At the rSCAN level, cadmium (space group Fm-3m, No. 225) shows a conventional cell volume of 87.67 Å³ and a number of atoms in the cell of 4.
According to r2SCAN+D3(BJ), C2H6Hg (space group P21/c, No. 14) has a volume of the conventional unit cell of 377.4 Å³ and a number of atoms in the cell of 36.
According to vdW-DF, ZnHg3Te4 (space group Amm2, No. 38) has a conventional cell volume (16 atoms) of 605.0 Å³.
According to DFT-r2SCAN, LuWN3 (space group R3c, No. 161) has a cell volume V (hexagonal axes) of 364.2 Å³ and a number of formula units Z of 6.
At the r2SCAN+rVV10 level, NbS2Br2 (space group C2/m, No. 12) shows a unit-cell volume of 486.4 Å³, a number of atoms in the cell of 20 and a volume per atom of 24.32 Å³.
At the DFT-PBEsol level, MgGa (space group Pm-3m, No. 221) shows a unit cell volume of 37.43 Å³, a number of formula units Z of 1 and a volume per atom of 18.72 Å³.
According to DFT-PBE, PbGe3 (space group P63mc, No. 186) has a unit cell volume of 227.6 Å³, a number of formula units Z of 2 and a volume per atom of 28.44 Å³.
At the MS2 level, MgIrCuAl (space group F-43m, No. 216) shows a unit cell volume (Z = 4) of 222.0 Å³.
At the r2SCAN+SOC level, ScPt6In (space group P4/mmm, No. 123) shows a volume of the conventional unit cell (8 atoms) of 127.4 Å³.
At the PBE+U level, SrMnGaF7 (space group C2, No. 5) shows a volume of the conventional unit cell of 545.2 Å³ and a number of atoms in the cell of 40.
At the DFT-PBE level, Ir2ZrAl (space group P63/mmc, No. 194) shows a cell volume V of 135.6 Å³ and a number of formula units Z of 2.
At the PET-OMAD-S (machine-learned potential) level, strontium nitride hydride (space group P-3m1, No. 164) shows a volume of the unit cell of 76.31 Å³, a number of formula units Z of 1 and a volume per atom of 19.08 Å³.
According to DFT-HSE06, In3AlP2As2 (space group Fmm2) has a cell volume of 815.4 Å³ and a number of formula units Z of 4.
At the DFT-r2SCAN level, LaPtBN (space group P4/nmm, No. 129) shows a conventional cell volume of 115.8 Å³ and a number of atoms in the cell of 8.
At the DFT-PBEsol level, In5N3P2 (space group R-3m, No. 166) shows a cell volume (hexagonal axes, 30 atoms) of 465.5 Å³.
At the r2SCAN+D4 level, PtTe2 (space group P-3m1) shows a unit cell volume (Z = 1) of 75.45 Å³.
At the MACE-MPA-0 (machine-learned potential) level, Ti4AlSiC2 (space group P-6m2, No. 187) shows a volume of the conventional unit cell (8 atoms) of 107.2 Å³.
At the DFT-r2SCAN level, Ba2HfZrSn4O14 (space group C2, No. 5) shows a volume of the conventional unit cell (44 atoms) of 701.0 Å³.
At the DFT-r2SCAN level, LiAlTa2O5 (space group P-6c2) shows a volume of the unit cell (54 atoms) of 563.2 Å³.
At the DFT (LDA) level, GaInN2 (space group P3m1, No. 156) shows a unit cell volume of 52.25 Å³ and a number of formula units Z of 1.
According to DFT-PBEsol, BaPt3 (space group R-3m, No. 166) has a volume of the conventional unit cell (hexagonal axes, 12 atoms) of 288.3 Å³.
According to DFT-r2SCAN, Sr3Ga3N5 (space group P-1, No. 2) has a unit cell volume of 337.0 Å³ and a number of atoms in the cell of 22.
According to SevenNet-0 (machine-learned potential), Ag2CuIn3Sn2 (space group Pm, No. 6) (remark: doubtful: it relaxed to a cell whose proportions differ from the given one's by over 8%) has a cell volume (8 atoms) of 183.2 Å³.
At the SevenNet-l3i5+D3(BJ) (machine-learned potential) level, SrMg2I6 (space group C2/m, No. 12) shows a volume of the unit cell (18 atoms) of 668.9 Å³.